SiGe (#115) by AM05 → unit cell volume 172.2 Å³, number of atoms in the cell 8
AlGa<sub>3</sub>P<sub>2</sub>Sb<sub>2</sub> (#35) by r²SCAN+rVV10 → unit cell volume 387.0 Å³, number of formula units Z 2, volume per atom 24.19 Å³
Ga4Al3P2As5 (Imm2) by HSE → unit cell volume (Z = 2) 618.9 Å³, volume per atom 22.10 Å³
Br1 N3 Pb1 (Pnma, #62) by r²SCAN+rVV10 → unit cell volume 368.4 Å³, number of formula units Z 4
ZnIn2GeN4 (I-4) by r²SCAN+rVV10 → unit cell volume 211.4 Å³, number of formula units Z 2
Al<sub>3</sub>P<sub>2</sub>As (#156) by GGA-PBE → unit cell volume 131.7 Å³, number of formula units Z 1, volume per atom 21.95 Å³
Be2 Na1 Rb1 Sb2 (P$\bar{3}$m1, #164) by r²SCAN → unit cell volume 158.2 Å³, number of formula units Z 1
CoIrGe<sub>2</sub> (#4) by PET-OMat-S (machine-learned potential) → unit cell volume 113.2 Å³, number of formula units Z 2, volume per atom 14.15 Å³
ThRhGe (P-6m2) by r²SCAN → unit cell volume 63.15 Å³, number of formula units Z 1
RbAg2TaS4 (I-42m) by r²SCAN+rVV10 → unit cell volume 399.0 Å³, number of formula units Z 2, volume per atom 24.94 Å³
Cu2B2S3Se (C2) by r²SCAN → unit cell volume 235.5 Å³, number of formula units Z 2
AlGaAu<sub>2</sub>Se<sub>4</sub> (#121) by r²SCAN+D3(BJ) → unit cell volume (16 atoms) 387.2 Å³
Pd<sub>2</sub>Ir<sub>2</sub>Co (#166) by r²SCAN → unit cell volume (hexagonal axes) 836.4 Å³, number of atoms in the cell 60
Sc4Ta2O11 (P-1) by GGA-PBEsol → unit cell volume 374.9 Å³, number of atoms in the cell 34
ThSrAs<sub>2</sub> (#166) by r²SCAN+rVV10 → unit cell volume (hexagonal axes, Z = 3) 351.8 Å³
V<sub>3</sub>Ta<sub>2</sub>Ge (#194) by GGA-PBE → unit cell volume (Z = 2) 181.9 Å³, volume per atom 15.16 Å³
Zn<sub>3</sub>Rb<sub>2</sub>F<sub>8</sub> (#12) by r²SCAN+rVV10 → unit cell volume (26 atoms) 414.4 Å³, volume per atom 15.94 Å³
CsPd5PbS2 (P4/mmm) by GGA-PBEsol → unit cell volume 176.3 Å³, number of atoms in the cell 9
GaCu<sub>2</sub>Mn (#123) by PET-OMat-S (machine-learned potential) → unit cell volume (4 atoms) 49.11 Å³
rhombohedral molybdenum disulfide by HSE06+D3 → unit cell volume (hexagonal axes, Z = 3) 149.2 Å³
Al<sub>3</sub>BSb<sub>2</sub>As<sub>2</sub> (#25) by DFT-LDA → unit cell volume 181.0 Å³, number of formula units Z 1
SnGeO<sub>2</sub> (#7) by r²SCAN+rVV10 → unit cell volume 137.7 Å³, number of formula units Z 2
ScBC (#194) by PET-OMat-S (machine-learned potential) → unit cell volume (6 atoms) 54.03 Å³
CsMg4PAs2 (P4/mmm) by GGA-PBEsol → unit cell volume (8 atoms) 205.6 Å³